First-principles data

Formula  Space group  Method  Unit cell volume (6 atoms) [Å³]
SnPtS3Te  Pm  HSE06+D3(BJ)  129.0